First-principles data

According to r²SCAN+rVV10, C12H8CaN2O6 in No. 14 has a unit cell volume (58 atoms) of 564.3 Å³. At the r²SCAN+rVV10 level, Hf2ZrSSe5 in No. 156 shows a unit cell volume of 224.0 Å³, a number of formula units Z of 1 and a volume per atom of 24.89 Å³. According to r2SCAN, Cd2Y in No. 191 has a unit cell volume (3 atoms) of 73.04 Å³. At the r²SCAN+rVV10 level, EuSrS2 in No. 166 shows a unit cell volume (hexagonal axes) of 313.6 Å³, a number of atoms in the cell of 12 and a volume per atom of 26.13 Å³.